Simulation summary

We ran GGA-PBEsol on Ta2MnRu [P4/mmm] and found that its volume of the conventional unit cell (Z = 1) is 58.48 Å³ and its volume per atom is 14.62 Å³.